Simulation summary

According to DFT-r2SCAN, ScZrRuZn in F4̄3m, #216 has a convex hull distance ΔE_hull of 84 meV atom⁻¹, a cohesive energy of the solid of 4.85 eV atom⁻¹, a density of states at the Fermi level of 0.69 per eV per atom, a γ_band of 6.52 mJ/(mol K²) and a theoretical density of 7.14 g/cm^3.